* In2Sc5Te2 [No. 64]: r²SCAN cell volume V 866.5 Å³, number of formula units Z 4
* YCo3 [R-3m]: r²SCAN cell volume V (hexagonal axes) 528.8 Å³, number of atoms in the cell 36
* LaMoO3 [No. 62]: r2SCAN+U cell volume V 269.2 Å³, number of formula units Z 4, volume per atom 13.46 Å³
* LuSe3 [No. 63]: rev-vdW-DF2 cell volume V 357.9 Å³, number of formula units Z 4
* MgSe4TeZn4 [No. 44]: mBEEF cell volume V 499.0 Å³, number of formula units Z 2
* CGe7 [No. 8]: SevenNet-0 (machine-learned potential) (remark: doubtful: it relaxed to a cell whose proportions differ from the given one's by over 8%) cell volume V 317.2 Å³, number of formula units Z 2
* Al2Ge2Y [No. 164]: r²SCAN cell volume V (5 atoms) 103.4 Å³
* In2MgRh3 [No. 164]: LDA cell volume V 91.14 Å³, number of atoms in the cell 6, volume per atom 15.19 Å³
* MoO6W [No. 63]: LDA cell volume V 435.6 Å³, number of atoms in the cell 32, volume per atom 13.61 Å³
* CN4Ti5 [No. 166]: r²SCAN cell volume V (hexagonal axes, Z = 3) 288.3 Å³, volume per atom 9.610 Å³
* Cu2GeSe2Te [No. 44]: r²SCAN cell volume V 278.3 Å³, number of atoms in the cell 12, volume per atom 23.19 Å³
* Ba2FePbF6 [P4/mmm]: PBEsol cell volume V 189.9 Å³, number of formula units Z 1, volume per atom 18.99 Å³